Computed values

r2SCAN+rVV10 gives monoclinic C₄H₈AgNO₄S₂ (P2₁/c, monoclinic) an elastic stiffness constant C46 of 0.8 GPa. r²SCAN predicts that Ti2Ni9Ir (C2/m) has a product of resistivity and electron mean free path along the least favourable axis of 18.4 ×10⁻¹⁶ Ω m² and a transport spin polarization Pt of 25 %. GGA-PBEsol predicts that monoclinic Si₄CGe₃ (Cm, monoclinic) has an E_f of 0.23 eV atom⁻¹. r²SCAN gives Mg2InSn2 (Cmmm) a spectral position of the reflectivity minimum of 640 nm and a reflectivity at the bottom of the spectral dip of 60 %. r2SCAN+rVV10 gives a film of P6̄m2 NbN(101̄0) on Cmc2₁ BaZnF₄(010) (remark: this method failed a lab check: work of separation) a work of separation W_sep of 0.58 J m-2. r2SCAN+rVV10 gives Rb3Sc3HfSe8 (R-3m) (at 300 K) a κL along a of 2.1 W m-1 K-1, a lattice thermal conductivity along the b axis of 2.1 W m-1 K-1 and a phonon thermal conductivity parallel to c of 1.3 W m-1 K-1. r2SCAN+U+rVV10 predicts that FeAmI6 (C2/m) has a product of resistivity and electron mean free path along the least favourable axis of 173 ×10⁻¹⁶ Ω m² and a transport spin polarization Pt of 100 %. HSE gives hexagonal La2O3 (P-3m1) a highest Γ-point phonon frequency of the simulation cell of 548.5 cm-1. r²SCAN gives monoclinic Ce(IO₃)₃ (P2₁/c, monoclinic) a conduction-band density-of-states effective mass of 4.8 m_e, an electron effective density of states (Nc) at room temperature of 2.7e+20 cm^-3, an energy separation to the next conduction band of the same spin of 0.00 eV, a spin splitting between the conduction band edges of 0.11 eV, an effective hole mass for density of states calculations of 23 m_e and an effective density of states in the valence band at room temperature of 2.8e+21 cm^-3. r2SCAN+D3(BJ) predicts that a free-standing 2D crystal of hexagonal nickel dioxide (P6₃mc, hexagonal) (4-layer) has a cleavage energy Ecl of 0.38 J m-2. r²SCAN predicts that tetragonal Y₂MoRu₅B₂ (P4/mbm, tetragonal) has a Vzz(Y) of 11.1 ×10²¹ V/m², a ηQ(Y) of 0.39, a Vzz(Mo) of -3.64 ×10²¹ V/m², a ηQ(Mo) of 0.00, a magnitude of CQ(Mo) of 1.93 MHz and a highest pure quadrupole resonance frequency of molybdenum of 0.580 MHz. r²SCAN gives tetragonal Sc₂Ni₄GaGe₃ (P4̄m2, tetragonal) a gallium 4p occupation number per atom of 2.4, a Ga 4p-band center vs. EF (occupied states) of -4.03 eV, a germanium 4s occupation number per atom of 1.4, a Ge 4s-band center vs. EF (occupied states) of -9.41 eV, a germanium 4p occupation number per atom of 3.2 and a Ge 4p-band center vs. EF (occupied states) of -3.70 eV. r2SCAN+rVV10 gives rhombohedral K₄YNp₃S₈ (R3̄m, rhombohedral) an average electron effective mass of 0.46 m_e. r2SCAN+rVV10 gives NdSBr (P21/c) (remark: 4f levels left out) a ΔE_hull of 0.0 meV/atom and a ρ of 5.06 g cm⁻³. As measured, it has a density of 5.1 g/cm³ (monoclinic, X-ray density). HSE gives interstitial hydrogen (Hᵢ) in okayamalite (Ca₂SiB₂O₇) a transition level ε(1+/1-) measured from the VBM of 4.36 eV and a transition level ε(1+/1-) measured down from the CBM of 3.37 eV. HSEsol+SOC gives Nb3VC2Si2 (Pm) a DOS within ~0.2 eV of EF of 0.369 states/eV per atom. r²SCAN predicts that trigonal GaAl₂Bi₃ (P3m1, trigonal) has a ρ of 6.458 g cm⁻³, a mean distance to the closest neighbouring atom of 2.752 Å, an a of 4.483 Å, a c of 22.18 Å and a mean distance between the bismuth site and the 4 closest atoms of 2.754 Å. r2SCAN+rVV10 gives PbFCl-type barium fluorobromide (T/K = 300) an a-axis lattice thermal conductivity of a single 100 nm grain of 2.6 W m-1 K-1, a lattice thermal conductivity along the b axis within a single 100 nm grain of 2.6 W m-1 K-1 and an intragrain lattice thermal conductivity along c for a grain size of 100 nm of 1.9 W m-1 K-1. r²SCAN gives monoclinic La₂IrGa₂ (C2/m, monoclinic) an elastic stiffness constant C11 of 83.2 GPa, an elastic stiffness constant C12 of 63.8 GPa, an elastic stiffness constant C13 of 51.7 GPa, an elastic stiffness constant C22 of 89.8 GPa, an elastic stiffness constant C23 of 73.3 GPa and an elastic stiffness constant C33 of 104 GPa. r²SCAN predicts that a (011̄)-oriented triclinic Cs₁₂TiSn₃Te₁₂ surface (P1, triclinic) has a surface formation energy of 0.18 J m-2. r2SCAN+rVV10 predicts that monoclinic CsSeS₂ (C2/c, monoclinic) has a ΔE_hull of 112 meV/atom, a cohesive energy of 2.98 eV atom⁻¹ and a ρ of 3.22 g cm⁻³. r2SCAN+rVV10 gives tetragonal Os(NH₃)₄(NO)Cl₃ (I4mm, tetragonal) a calculated band-gap energy of 2.76 eV. r²SCAN predicts that orthorhombic GdCrON (Pca2₁, orthorhombic) has a conduction-band density-of-states effective mass of 2.5 m_e, an electron effective density of states (Nc) at room temperature of 9.8e+19 cm^-3, an energy separation to the next conduction band of the same spin of 0.14 eV, an effective mass of holes of 3.6 m_e, an effective hole mass for density of states calculations of 6.8 m_e and an effective density of states in the valence band at room temperature of 4.4e+20 cm^-3. r2SCAN+U predicts that monoclinic RbUPuO₆ (C2/m, monoclinic) has a volume per atom of 19.2 Å^3/atom.